Simulation summary

Compound, Space group, Theory, Cell volume V (Z = 4) [Å³]
iron monoboride, "Cmcm, orthorhombic", CHGNet 0.3.0 (machine-learned potential), 63.76